1. AlBe2MgAgTe5 [C2, monoclinic]: r²SCAN+rVV10 net magnetic moment 0.00 μB per formula unit
2. Nb2CrMn3Ni6 [C2/m]: r2SCAN (remark: another spin order may be lower) total spin moment 12.31 μB/formula unit
3. NiCoPd [I4mm, tetragonal]: PBEsol magnetic moment 2.81 μB per formula unit
4. Y2CN3Cl [Cmmm, orthorhombic]: r2SCAN total magnetic moment 0.00 μB per formula unit
5. NdTaO4 (neodymium tantalate) [I222, orthorhombic]: PBEsol (remark: 4f moments left out) total magnetic moment 0.00 μB/formula unit
6. Nb2YO5N [Pnma, orthorhombic]: HSE06 total spin moment per formula unit 0.00 μB
7. Pt4NiLa [P-6m2, hexagonal]: r2SCAN net moment 0.00 μB/formula unit
8. VBaCl6 [R-3, rhombohedral]: PBEsol (remark: another spin order may be lower) magnetic moment 1.00 μB/formula unit
9. NiPdPtFe5 [Amm2, orthorhombic]: r2SCAN (remark: another spin order may be lower) total magnetic moment 15.91 μB/formula unit
10. KTaO5Te [P2_1/m, monoclinic]: r2SCAN net moment 0.00 μB/formula unit
11. Ni6MnZr [P4/mmm, tetragonal]: r2SCAN magnetic moment 5.85 μB per formula unit
12. Bi6TeO12 [C2/m, monoclinic]: r2SCAN total spin moment 0.00 μB per formula unit
13. AlW [Pm-3m, cubic]: r2SCAN (remark: the magnetic order is undecided) total magnetic moment per formula unit 0.00 μB
14. TaHf2TiO8 [C222, orthorhombic]: r²SCAN+D3(BJ) (remark: not the ground state) net magnetic moment 1.00 μB/formula unit
15. Heusler MnCo2Si [Fm-3m, cubic]: optB86b-vdW total magnetic moment 5.0 μB per formula unit
16. Cu3Fr2O4 [R-3m, rhombohedral]: r2SCAN (remark: the magnetic order is undecided) total spin moment 3.00 μB/formula unit